DFT results

According to r²SCAN, CaLaPtSi3 [Fmmm, orthorhombic] has a color coordinate L* of 75, an a* of -3, a CIELAB b* of 5 and a C* value in CIELAB color space of 5.

According to r²SCAN+rVV10, Hg2Se2U [C2/m, monoclinic] has a color coordinate L* of 66, an a* of 1, a CIELAB b* of -3 and a C* value in CIELAB color space of 3.

According to r²SCAN, C3Hf6N2O [C2/m, monoclinic] has a color coordinate L* of 80, an a* of 1, a CIELAB b* of 38 and a C* value in CIELAB color space of 38.

According to r²SCAN, Ca2Ir3Ni [R-3m, rhombohedral] has a color coordinate L* of 86, an a* of 2, a CIELAB b* of 3 and a C* value in CIELAB color space of 4.

At the r²SCAN level, AsCa2Ge3Pt4 [P-4m2, tetragonal] shows a color coordinate L* of 80, an a* of 3, a CIELAB b* of 11 and a C* value in CIELAB color space of 12.

According to r²SCAN, B4LuTa [Immm, orthorhombic] has a color coordinate L* of 77, an a* of 2, a CIELAB b* of 4 and a C* value in CIELAB color space of 5.

According to r²SCAN, HfN3Y2 [P-3m1, trigonal] has a color coordinate L* of 40, an a* of 58, a CIELAB b* of -7 and a C* value in CIELAB color space of 58.

According to r²SCAN, BaGaMg2 [P4/nmm, tetragonal] has a color coordinate L* of 83, an a* of -1, a CIELAB b* of 4 and a C* value in CIELAB color space of 4.

According to r²SCAN, Au2La5Pd5 [C2/m, monoclinic] has a color coordinate L* of 73, an a* of 2, a CIELAB b* of 6 and a C* value in CIELAB color space of 6.

At the r²SCAN level, AlSn3Sr [C2/m, monoclinic] shows a color coordinate L* of 84, an a* of 0.00, a CIELAB b* of -1 and a C* value in CIELAB color space of 1.

According to r²SCAN, NiSiTh [I4_1md, tetragonal] has a color coordinate L* of 77, an a* of 0.00, a CIELAB b* of 3 and a C* value in CIELAB color space of 3.

According to r²SCAN, AgCaPd4 [F-43m, cubic] has a color coordinate L* of 81, an a* of -3, a CIELAB b* of 8 and a C* value in CIELAB color space of 8.

According to r²SCAN, Sr2Ni2Sn2N [C2/m] has a color coordinate L* of 75, an a* of -1, a CIELAB b* of 5 and a C* value in CIELAB color space of 5.

According to r²SCAN, B3IrMo3 [Cmcm, orthorhombic] has a color coordinate L* of 82, an a* of 1, a CIELAB b* of 5 and a C* value in CIELAB color space of 6.

According to r²SCAN, BaCu3Si [P4/nmm, tetragonal] has a color coordinate L* of 77, an a* of 0.00, a CIELAB b* of 7 and a C* value in CIELAB color space of 7.

At the r²SCAN level, Al2Ge2Nd [P-3m1, trigonal] shows a color coordinate L* of 73, an a* of -1, a CIELAB b* of -4 and a C* value in CIELAB color space of 4.